TaTiCN (space group Pmm2) by HSE12 -> density of states within about 0.2 eV of the Fermi level 0.392 states/eV per atom, mean Fermi velocity 3.870 10⁵ m/s
Ca2IrAl3 (space group R-3m) by DFT-r2SCAN -> interband ε2 (0.5 eV) 75, interband ε2 (0.75 eV) 39, interband ε2 (1 eV) 28, interband ε2 (1.25 eV) 30, interband ε2 (1.5 eV) 22, interband ε2 (2 eV) 13
Sr4P2Te (space group Fd-3m) by DFT-HSE06 -> theoretical band gap 2.1 eV
NaUO3Cl (space group P2_1/m) by r²SCAN+rVV10 -> field gradient Vzz (Cl) -4.79 ×10²¹ V/m², field gradient's asymmetry (Cl) 0.28, quadrupole coupling size (Cl) 9.46 MHz, highest NQR line (Cl) 4.79 MHz